DFT results

rhombohedral Y$_8$Ge$_3$Se$_4$S (R$\bar{3}$m, No. 166); r²SCAN; unscreened plasma energy of free electrons 3.56 eV; least unscreened plasma energy over polarisations 3.49 eV; lowest plasmon 16.17 eV; sunlight absorbed by an opaque piece 63 %; daylight through a 10 nm film 47 %; width of hyperbolic range 0.00 eV
hexagonal Y$_3$Pd$_2$Zn$_3$ (P$\bar{6}$2m, No. 189); r²SCAN; unscreened plasma energy of free electrons 3.72 eV; least unscreened plasma energy over polarisations 2.94 eV; lowest plasmon 13.08 eV; plasmonic quality −ε1/ε2 at 633 nm 0.57; sunlight absorbed by an opaque piece 35 %; daylight through a 10 nm film 34 %
BaPd2GaSn (P4/nmm); r²SCAN; unscreened plasma energy of free electrons 4.54 eV; least unscreened plasma energy over polarisations 2.70 eV; lowest plasmon 11.34 eV; plasmonic quality −ε1/ε2 at 633 nm 0.81; sunlight absorbed by an opaque piece 33 %; daylight through a 10 nm film 41 %
orthorhombic Dy$_2$ReC$_2$ (Pnma, No. 62); r²SCAN; unscreened plasma energy of free electrons 2.55 eV; least unscreened plasma energy over polarisations 2.22 eV; lowest plasmon 17.28 eV; sunlight absorbed by an opaque piece 54 %; daylight through a 10 nm film 33 %; width of hyperbolic range 0.00 eV
monoclinic Zr$_2$Te$_3$ (C2/m, No. 12); r2SCAN+rVV10; unscreened plasma energy of free electrons 3.35 eV; least unscreened plasma energy over polarisations 2.68 eV; lowest plasmon 17.29 eV; sunlight absorbed by an opaque piece 57 %; daylight through a 10 nm film 51 %; width of hyperbolic range 0.00 eV
cubic TbHg (Pm$\bar{3}$m, No. 221); r²SCAN; unscreened plasma energy of free electrons 4.61 eV; lowest plasmon 7.31 eV; sunlight absorbed by an opaque piece 46 %; daylight through a 10 nm film 27 %; mean interband ε2 from 800 to 2500 nm 18
orthorhombic Mg$_5$WIr$_6$ (Immm, No. 71); r²SCAN; unscreened plasma energy of free electrons 4.91 eV; least unscreened plasma energy over polarisations 4.36 eV; lowest plasmon 18.81 eV; sunlight absorbed by an opaque piece 42 %; daylight through a 10 nm film 20 %; width of hyperbolic range 0.00 eV
tetragonal NiPtAl$_2$ (P4/mmm, No. 123); r²SCAN; unscreened plasma energy of free electrons 7.05 eV; least unscreened plasma energy over polarisations 6.73 eV; lowest plasmon 20.00 eV; sunlight absorbed by an opaque piece 36 %; daylight through a 10 nm film 30 %; width of hyperbolic range 0.00 eV
Heusler Fe$_2$VSi; r²SCAN; unscreened plasma energy of free electrons 3.83 eV; lowest plasmon 21.76 eV; sunlight absorbed by an opaque piece 44 %; daylight through a 10 nm film 13 %; mean interband ε2 from 800 to 2500 nm 21
orthorhombic BaPd$_6$Ag$_6$ (Immm, No. 71); r²SCAN; unscreened plasma energy of free electrons 4.21 eV; least unscreened plasma energy over polarisations 3.73 eV; lowest plasmon 7.73 eV; plasmonic quality −ε1/ε2 at 633 nm 0.38; sunlight absorbed by an opaque piece 38 %; daylight through a 10 nm film 34 %
cubic LaNiSi (P2$_1$3, No. 198); r²SCAN; unscreened plasma energy of free electrons 2.15 eV; lowest plasmon 13.71 eV; plasmonic quality −ε1/ε2 at 633 nm 0.18; sunlight absorbed by an opaque piece 45 %; daylight through a 10 nm film 26 %; mean interband ε2 from 800 to 2500 nm 28
BaCaAg3 (Cmcm); r²SCAN; unscreened plasma energy of free electrons 3.93 eV; least unscreened plasma energy over polarisations 3.46 eV; lowest plasmon 7.91 eV; plasmonic quality −ε1/ε2 at 633 nm 0.96; sunlight absorbed by an opaque piece 35 %; daylight through a 10 nm film 45 %